| compound | space group | system | method | result |
|---|---|---|---|---|
| ZrMn₆Al₆ intermetallic | Imm2, #44 | - | r²SCAN | modulus of rigidity 84.3 GPa; elastic modulus (E) 197 GPa; Poisson's coefficient ν 0.17; ρ 4.99 g/cm3; modulus of hydrostatic compression 98.9 GPa; universal elastic anisotropy (A_U) 0.15 |
| Li6CoCl8 | Fm-3m | - | r2SCAN+U | bulk modulus 31 GPa |
| lithium ruthenium oxide LiRu₂O₄ | Pnma, #62 | - | r²SCAN | volume per atom 10 Å3/atom |
| GaAl₄N₂As₃ | R3m, #160 | (0001) plane strained biaxially by +1.5% | GGA-PBEsol | density of states within about 0.2 eV of the Fermi energy 0.060 states/eV per atom; elastic strain energy 4.149 meV per atom; ⟨σ_∥⟩ (tension positive) 2.521 GPa |
| Rh₄CuAl₃ intermetallic | Pmmm, #47 | - | r²SCAN | elastic tensor component C11 336 GPa; elastic tensor component C12 154 GPa; elastic tensor component C13 154 GPa; elastic tensor component C22 367 GPa; elastic tensor component C23 119 GPa; elastic tensor component C33 368 GPa |
| scottyite (BaCu₂Si₂O₇) | - | - | r²SCAN | formation energy per atom -2.4 eV/atom |
| MnRh₂Pt intermetallic | P4/mmm, #123 | - | r²SCAN | absorptive part of the interband relative permittivity at 0.5 eV 186; absorptive part of the interband relative permittivity at 0.75 eV 102; absorptive part of the interband relative permittivity at 1 eV 69; absorptive part of the interband relative permittivity at 1.25 eV 48; absorptive part of the interband relative permittivity at 1.5 eV 37; absorptive part of the interband relative permittivity at 2 eV 26 |
| OsTlOCl4 | C2/m | +1% biaxial strain in the (100) plane | HISS | density of states within about 0.2 eV of the Fermi energy 0.271 states/eV per atom |
| ordered Mg₀.₂₅Hg₀.₂₅Zn₀.₅Se | I4̄2m, #121 | - | r2SCAN+rVV10 | volume per atom 25 Å3/atom |
| scandium rhenium carbide Sc₅Re₂C₇ | Cmmm, #65 | - | r²SCAN | absorptive part of the interband relative permittivity at 3 eV 16; absorptive part of the interband relative permittivity at 5 eV 7.4 |
| EuSbO₂Cl | Cmcm, #63 | - | r²SCAN | magnetization 0.89 T |
| Tm2Mn3Ge5 | P4/mnc | - | r²SCAN | volume per atom 17 Å3/atom |